First-principles data

orthorhombic Al$_2$Ga$_2$Ba$_3$ (Immm) / r2SCAN / mean Bader basin volume (Ba): 33.2 Å³ / mean Bader basin volume (Ga): 42.9 Å³ / mean Bader basin volume (Al): 25.6 Å³
monoclinic Pt$_3$Pd$_7$ (C2/m) / r2SCAN / elastic constant (C44): 87.4 GPa / elastic constant (C55): 42.1 GPa / elastic constant (C66): 88.8 GPa / elastic constant (C15): 16.0 GPa / elastic constant (C25): -4.2 GPa / elastic constant (C35): -19.2 GPa
Ni3Sn-type AlLa$_3$(0001) slab, 8.1 Å film / SevenNet-0 (machine-learned potential) / surface energy: 0.48 J/m²
trigonal Ta$_2$CdBa$_3$O$_9$ (P$\bar{3}$m1), mobile electrons / r2SCAN + SOC / Seebeck coefficient at 600 K (doping 1e+18 per cm³): -674 μV/K / Seebeck coefficient at 600 K (doping 1e+19 per cm³): -476 μV/K / Seebeck coefficient at 600 K (doping 1e+20 per cm³): -288 μV/K / Seebeck coefficient at 600 K (doping 1e+21 per cm³): -148 μV/K
SrV3O7 (Pnma) / r2SCAN+U / electron mass (along c): 5.7 m_e / electron mass (along b): 23 m_e
Pb in Al at 800 K / r2SCAN / free energy of segregation to grain boundaries: -0.914 eV / segregation energy at the deepest site: -1.320 eV / volume added per dissolved atom: 16.913 Å³
Mo2RhAl (P4/mmm), on the lattice of Mo2RhCo / HSE06 / calculated band gap: 0.00 eV
orthorhombic Zn$_{10}$Co$_2$Sc (Cmcm) / r2SCAN / quadrupole coupling size (Co): 26.8 MHz / highest NQR line (Co): 5.29 MHz
CaEuP2O7 (P-1) / HSE06 / calculated least direct gap: 3.24 eV
monoclinic VCrS$_3$ (P2$_1$/m) / r2SCAN (remark: without LO-TO splitting) / top optical phonon: 417 cm⁻¹
monoclinic Mo$_2$SiGe$_3$ (Cm) / BEEF-vdW / energy of formation: -0.17 eV per atom
amorphous In60Ga40 oxide / r2SCAN+rVV10 (remark: a learned potential made the glass) / density: 6.334 g/cm³ / Young's modulus: 115.784 GPa / mean coordination of the cations: 5.258 / mean bond length: 2.065 Å / formation energy: -1.872 eV/atom
Y2ZrO5 (Pnma), holes / HSE06 + SOC / Seebeck coefficient at 900 K (doping 1e+18 per cm³): 752 μV/K / Seebeck coefficient at 900 K (doping 1e+19 per cm³): 554 μV/K / Seebeck coefficient at 900 K (doping 1e+20 per cm³): 358 μV/K / Seebeck coefficient at 900 K (doping 1e+21 per cm³): 178 μV/K
Fe3Zn4 (P63/m) / r2SCAN / electrons per atom (filled shells, Fe 3d): 6.8 / band centre from the Fermi level (filled shells, Fe 3d): -2.60 eV / electrons per atom (filled shells, Zn 3d): 10 / band centre from the Fermi level (filled shells, Zn 3d): -7.86 eV
Li4Fe2O5 (Cmmm) / r2SCAN / mean field temperature: 917 K / Curie Weiss temperature: -842 K
orthorhombic SnPdY(001) slab (Pnma), Y-terminated, with PdSn beneath / r2SCAN / outer atoms move out from slab middle (Y): -0.40 Å
monoclinic LaLiO$_2$ (P2$_1$/c) / r2SCAN (remark: without LO-TO splitting) / top optical phonon: 568 cm⁻¹
orthorhombic CrBa$_2$S$_4$ (Pnma) / r2SCAN+rVV10 and HSE06 / electronic permittivity: 5.89 / ionic permittivity: 9.72 / refractive index: 2.43 / birefringence: 0.173 / reflectance below the gap: 0.173 / electronic polarisability: 27.0 Å³ per formula unit
orthorhombic BeCd$_3$O$_4$ (Pmn2$_1$), at 600 K / r2SCAN / frequency below which heat is carried in 100 nm grains (50%): 53 cm-1 / frequency below which heat is carried in 100 nm grains (90%): 131 cm-1
SrY2Si3O10 (P-1), Y on Sr's site / r2SCAN with HSE06 band edges / transition level above valence band (-1/-2): 6.61 eV / transition level below conduction band (-1/-2): 0.20 eV / transition level above valence band (-2/-3): 6.76 eV / transition level below conduction band (-2/-3): 0.06 eV
rhombohedral LaCaPS (R3m) / r2SCAN+rVV10 / rms displacement along one axis at 0 K (Ca): 0.051 Å / rms displacement along one axis at 0 K (La): 0.035 Å / rms displacement along one axis at 0 K (P): 0.050 Å / rms displacement along one axis at 0 K (S): 0.054 Å
tetragonal GaMg$_4$Ca$_5$ (P4/mmm) / r2SCAN / field gradient Vzz (Ga): -1.60 ×10²¹ V/m² / field gradient's asymmetry (Ga): 0.00 / quadrupole coupling size (Ga): 6.61 MHz / highest NQR line (Ga): 3.31 MHz
tetragonal SnCaBa (P4/nmm) / r2SCAN / rms displacement at 298 K (Ba, c): 0.121 Å / rms displacement at 298 K (Ba, perpendicular to c): 0.147 Å / rms displacement at 298 K (Ca, c): 0.123 Å / rms displacement at 298 K (Ca, perpendicular to c): 0.109 Å / rms displacement at 298 K (Sn, c): 0.110 Å / rms displacement at 298 K (Sn, perpendicular to c): 0.112 Å
triclinic C$_{11}$H$_{11}$NO$_5$Zn (P$\bar{1}$) / r2SCAN+rVV10 / elastic constant (C24): 2.6 GPa / elastic constant (C25): -0.7 GPa / elastic constant (C26): 24.0 GPa / elastic constant (C34): -2.3 GPa / elastic constant (C35): 9.4 GPa / elastic constant (C36): -2.5 GPa